Calculated properties

When Al3InAsPSb2 in I2_12_12_1, orthorhombic (cell parameters taken from InGa3AsPSb2) is calculated with HSE12s, the theoretical bandgap is 1.64 eV.
We ran HSE06 on Zn7CdO8 in P3m1, trigonal (biaxial ε∥ = +1%, (11-20) plane) and found that its theoretical bandgap is 1.70 eV.
When MoNiF6 in R-3, rhombohedral is calculated with HSE06, the theoretical bandgap is 2.29 eV.
When Ga2Ca2O5 in Ima2, orthorhombic (biaxial ε∥ = +2%, (001) plane) is calculated with HSEsol, the theoretical bandgap is 3.46 eV.
We ran r²SCAN+SOC on Mo3TeS2Se3 in Cm, monoclinic and found that its theoretical bandgap is 0.94 eV.
We ran HSE12s on B4P3Sb in P3m1, trigonal (uniaxially strained by +1% along [1-100]) and found that its theoretical bandgap is 0.41 eV.
When HfVO4F in C2/m is calculated with HSE06, the theoretical bandgap is 4.30 eV.
When GaCuTeS in Cc, monoclinic is calculated with HSE06, the theoretical bandgap is 1.63 eV.
We ran HSE06 on Mo3Se2S2 in P1 and found that its theoretical bandgap is 0.00 eV.
We ran evGW0 on orthorhombic PbCsBr3 (using the r2SCAN-rVV10 relaxed structure) and found that its theoretical bandgap is 3.84 eV.
When Nd4S3Br6 in C2/c, monoclinic is calculated with HSE06 (remark: 4f levels left out), the theoretical bandgap is 3.74 eV.
We ran r²SCAN+D3(BJ) on ZnPt2Au in I-4m2, tetragonal (biaxial ε∥ = -2%, (001) plane) and found that its theoretical bandgap is 0.00 eV.